Calculated properties

At the r²SCAN+D3(BJ) level, Nb$_2$S$_5$ in #11 shows a mean nearest-neighbour distance of Nb of 2.158 angstrom.